Calculations on lithium iron tin oxide (Li4FeSnO6) [No. 5] with r2SCAN+U yield an energy above hull of 25 meV/atom, a density of 4.46 g/cm³ and a formation energy with spin-orbit coupling of -1.970 eV/atom.